Simulation summary

Compound; Space group; System; Functional; Remark; Result
trigonal Cd5TeS4; P3m1; -; r2SCAN+rVV10; -; "elastic constant C11 79.2 GPa; elastic constant C12 49.1 GPa; elastic constant C13 42.6 GPa; elastic constant C33 87.5 GPa; elastic constant C44 12.1 GPa; elastic constant C14 -1.1 GPa"
Cs2Hg3Ge2S8; P-1; electrons; HSE06 + spin-orbit coupling; -; "maximum S²σ/τ at 300 K 4.4 ×10¹⁰ W/(m K² s); maximum S²σ/τ at 600 K 11 ×10¹⁰ W/(m K² s); maximum S²σ/τ at 900 K 19 ×10¹⁰ W/(m K² s)"
hexagonal MnZr6Te2(10-10) slab; P-62m; outermost layer Zr, subsurface Te; r²SCAN; -; surface energy γ 1.1 J/m^2
orthorhombic InGdBa2Te5; Cmc2_1; -; LAK; -; calculated smallest direct band-gap energy Eg,dir 1.23 eV
tetragonal CrMnCoO4; P4_122; -; r2SCAN+U; -; "vibrational free energy F_vib at T = 50 K 70 meV/atom; vibrational free energy F_vib at T = 100 K 70 meV/atom; vibrational free energy F_vib at T = 200 K 63 meV/atom; vibrational free energy F_vib at T = 298 K 50 meV/atom; vibrational free energy F_vib at T = 600 K -26 meV/atom; vibrational free energy F_vib at T = 1000 K -183 meV/atom"
AgMnO2; C2/m; +2% biaxial strain in the (100) plane, other dimensions held; mBEEF; not the ground state; maximum local spin moment 3.772 μ_B
cubic Na3SbSe4; I-43m; -; HSE06; -; calculated band gap 1.9 eV
monoclinic Cu3RuLa2; Cm; -; r²SCAN; -; "intensity reflection coefficient at 450 nm 57 %; intensity reflection coefficient at 550 nm 58 %; intensity reflection coefficient at 633 nm 59 %; intensity reflection coefficient at 650 nm 60 %"
cubic CdPo; F-43m; -; PBEsol; -; "polycrystalline longitudinal sound velocity 2.671 km s⁻¹; polycrystalline transverse sound velocity 1.255 km s⁻¹; Debye temperature ΘD from the average sound velocity 125.8 K"
monoclinic Ga2La4Si5; P2/m; -; r²SCAN; -; "⟨q_Bader⟩(La) 1.40 e; ⟨q_Bader⟩(Ga) -0.62 e; ⟨q_Bader⟩(Si) -0.87 e"
tetragonal Au2MgSiTe4; I-42m; -; PBEsol; without LO-TO splitting; highest-frequency Γ mode without LO–TO splitting 333 cm^-1
orthorhombic AgYBaSe2S; Cmcm; -; r2SCAN and r2SCAN+rVV10; -; static relative permittivity 15
monoclinic Ta2GaAlO8; Cm; -; EV93; -; "mean clamped-ion dielectric constant 3.896; zero-frequency electronic refractive index (directional average) 1.974"
K3BiCl6; P21/c; -; r2SCAN+rVV10; -; "b-axis electron effective mass 1.7 m₀; electron effective mass along [100] 3.8 m₀; out-of-plane (⊥ ab) electron effective mass m* 7.4 m₀"
tetragonal InKS2; I-4m2; -; PBEsol; -; "softest optical mode frequency at q = 0 (negative if unstable) 75.69 cm^-1; mean clamped-ion dielectric constant 4.992; isotropic average of the lattice thermal conductivity tensor at 300 K 2.363 W m⁻¹ K⁻¹; κph(300 K) perpendicular to the c axis 3.034 W m⁻¹ K⁻¹; lattice thermal conductivity κL along c at 300 K 1.021 W m⁻¹ K⁻¹; mean κ_lat of the monoisotopic crystal at T = 300 K 2.375 W m⁻¹ K⁻¹"
hexagonal InAuHf4N2; P-6m2; -; r²SCAN; -; "main component Vzz of the EFG tensor at In -24.0 ×10²¹ V/m²; (Vxx − Vyy)/Vzz at the In site 0.00; magnitude of e²qQ/h at the In site 449 MHz; highest NQR transition frequency for In 74.8 MHz; main component Vzz of the EFG tensor at N -0.55 ×10²¹ V/m²; (Vxx − Vyy)/Vzz at the N site 0.00"
orthorhombic BiAg6Au2; Immm; at 6 GPa; r2SCAN+SOC; doubtful: the k-mesh, or the interpolation on it, may be too coarse; DOS near EF (about ±0.2 eV) 0.234 states/eV per atom
orthorhombic Li2SbAsS4; Imma; -; r²SCAN; -; electron effective mass m* 0.37 m₀
tetragonal AlRuY2; P4/mmm; -; PBEsol; -; "orientationally averaged ρλ figure of merit 14.31 10⁻¹⁶ Ω m²; (ρλ)_ab 15.14 10⁻¹⁶ Ω m²; out-of-plane (c-axis) ρλ product 12.91 10⁻¹⁶ Ω m²; Poisson's ratio νH in the Hill approximation 0.291; polycrystalline longitudinal sound velocity 4.884 km s⁻¹; polycrystalline transverse sound velocity 2.654 km s⁻¹"
cubic Au3Bi4O12; Im-3; -; r²SCAN; -; "interband part of Im ε(ω) at a photon energy of 3 eV 4.2; interband part of Im ε(ω) at a photon energy of 5 eV 4.5"
trigonal SnPbMgSe3(11-20) slab; P3m1; 4.1 Å film; HSE06; -; E_vac − E_VBM 5.5 eV
Ba3Sn2Bi3; C2/m; -; r2SCAN+rVV10; -; "main component Vzz of the EFG tensor at Sn -4.75 ×10²¹ V/m²; (Vxx − Vyy)/Vzz at the Sn site 0.30"
SrAl2Sb2; R-3m; -; r2SCAN+rVV10; -; calculated lowest direct bandgap including spin-orbit interaction 0.82 eV
orthorhombic W3Y2O12; -; Nb incorporated on the W sublattice, site 8d at 0.14 0.11 0.38; r2SCAN with HSE06 band edges; -; "(2+/+) charge transition level above the VBM 1.02 eV; (2+/+) charge transition level below the CBM 5.13 eV; (+/−) charge transition level above the VBM 1.61 eV; (+/−) charge transition level below the CBM 4.55 eV"